DFT results

## scandium ruthenium silicide (Sc3RuSi3) (Pnma), (0 0 1) surface plane
DFT-r2SCAN results
work function Φ: 3.54 eV

## magnesium mercury cadmium sulfide (Mg2HgCdS4) (Pmn21)
DFT-r2SCAN results
formation enthalpy: -1.08 eV per atom

## Cu-Al compound CuAl (Pmmn)
DFT-r2SCAN results
⟨V_Bader⟩(Cu): 17.0 Å3
⟨V_Bader⟩(Al): 9.4 Å3

## lanthanum neptunium oxide (La3NpO7) (P-1)
r2SCAN+U results
depth of the other spin channel's band edge below the valence band maximum: 1.20 eV
opposite-spin conduction band edge above the CBM: 0.56 eV

## Cu2 Ge1 S2 Te2 Zn1 (C2)
SevenNet-l3i5 (machine-learned potential) results
mean atomic volume: 23.3 Å³/atom

## Zr-Co-Ni compound ZrCo2Ni4 (I4/mmm)
DFT-r2SCAN results
principal component of the electric field gradient at the zirconium site: -0.95 ×10²¹ V/m²
EFG asymmetry parameter η at the Zr site: 0.00
magnitude of CQ(Zr): 4.03 MHz
highest Zr NQR frequency: 1.21 MHz
principal component of the electric field gradient at the cobalt site: -2.61 ×10²¹ V/m²
EFG asymmetry parameter η at the Co site: 0.00

## Ga1 Se2 Ta4 Te6 (Imm2)
r2SCAN+rVV10 results
depth of the other spin channel's band edge below the valence band maximum: 0.29 eV
opposite-spin conduction band edge above the CBM: 0.02 eV

## ordered In1.5Ga0.5O3 (R-3), Ga self-interstitial, at the allowed chemical potentials that minimize its formation energy
r2SCAN with HSE06 band edges results
remark: further charges may be stable
defect formation energy ΔHD,q (q = +3, EF = EV): -5.31 eV
defect formation energy ΔHD,q (q = +2, EF = EV): -2.53 eV
defect formation energy ΔHD,q (q = 0, EF = EV): 3.35 eV

## scandium sesquitelluride (Sc2Te3) (Fddd)
r2SCAN+rVV10 results
energy above hull (E_hull): 0.0 meV/atom
cohesive energy (E_coh): 4.63 eV per atom
D_calc: 5.29 g/cm³
ΔHf (incl. SOC): -1.433 eV per atom
experimental value: Sc2Te3 (phase not stated): cohesive energy 4.38 eV per atom (heats of formation), density 5.29 g/cm³

## eriochalcite (H4CuO2Cl2), P = 2.5 GPa
r2SCAN+D3(BJ) results
maximum local spin moment: 0.662 μ_B

## Ti4ON3 (Pm-3m), at 300 K
DFT-r2SCAN results
cubic-to-harmonic force ratio in percent at classical thermal displacements: 14
percentage share of four-phonon interactions in the scattering of heat-conducting phonons: 30
percentage contribution of tunneling to thermal conductivity: 1

## Y-Pd-In compound YPdIn2 (Cmcm)
DFT-r2SCAN results
5p orbital population per In atom (occupied states): 2.2
barycentre of the filled part of the In 5p band referenced to the Fermi energy: -2.76 eV

## ordered Mg0.8Cd0.2S (I-4m2), (1110) surface plane, terminated by Mg4CdS5 over Mg4CdS5
DFT-r2SCAN results
surface energy σ: 0.63 J/m^2

## sodium copper magnesium chloride (Na2CuMgCl5) (Cmc21)
DFT-r2SCAN results
energy above hull (E_hull): 38 meV/atom
cohesive energy (E_coh): 3.34 eV per atom
D_calc: 2.67 g/cm³

## skutterudite Ge3Ir2S3, Se-for-S substitution, 18f site at (0.05, 0.6, 0.1), most favorable growth conditions for the defect
r2SCAN with HSE06 band edges results
defect formation energy ΔHD,q (q = 0, EF = EV): 0.10 eV
defect formation energy ΔHD,q (q = -2, EF = EV): 3.29 eV

## boron monoselenide (BSe) (R-3m)
r2SCAN+D4 results
D_calc: 4.57 g/cm³
energy above the lowest-energy combination of other phases: 12 meV/atom

## Nb1 Ta1 Te8 V1 W1 (Cm), (100)-plane biaxial strain: +4.5%
rVV10 results
mean atomic volume: 28.7 Å³/atom

## C12H24N3O12Sm (R3)
r2SCAN+rVV10 results
2p orbital population per N atom (occupied states): 3.7
VBM-referenced center of mass of the occupied N 2p partial DOS: -4.73 eV
1s orbital population per H atom (occupied states): 0.6
VBM-referenced center of mass of the occupied H 1s partial DOS: -5.12 eV
5d orbital population per Sm atom (occupied states): 1.1
VBM-referenced center of mass of the occupied Sm 5d partial DOS: -3.36 eV

## Rb2NaEuBr6 (Fm-3m)
r2SCAN+rVV10 results
energy above hull (E_hull): 55 meV/atom
cohesive energy (E_coh): 3.29 eV per atom
D_calc: 3.86 g/cm³

## BaSe2 (I41/amd)
r2SCAN+rVV10 results
conduction-band density-of-states effective mass: 0.43 mₑ
effective density of states for electrons at T = 300 K: 7.1e+18 cm^-3
energy offset of the second conduction band from the first: 0.41 eV
effective mass of holes: 0.82 mₑ
effective hole mass for density of states calculations: 2.6 mₑ
Nv at 300 K: 1.1e+20 cm^-3

## Ta-Au compound Ta2Au3 (I4/mmm), uniaxial strain ∥ [100]: +1%
DFT-r2SCAN results
c: 20.46 Å
D_calc: 18.11 g/cm³
⟨dNN⟩: 2.872 Å
minimum first-shell distance around Au: 2.864 Å
d_max from Au to its first coordination shell: 2.998 Å
mean strain normal to the load axis: -0.307 %

## YLuO3 (Cm), Ti substituting for Lu (site 2 of 3), 1 in 6
DFT-HSE06 results
substitutional energy: 2.05 eV

## Mo-Ni-Pt compound Mo2Ni3Pt4 (C2/m)
DFT-r2SCAN results
elastic constant C46: 16.3 GPa

## yttrium platinum antimonide (YPt7Sb2) (I4/mmm)
DFT-r2SCAN results
⟨V_Bader⟩(Y): 12.1 Å3
⟨V_Bader⟩(Pt): 20.0 Å3
⟨V_Bader⟩(Sb): 16.6 Å3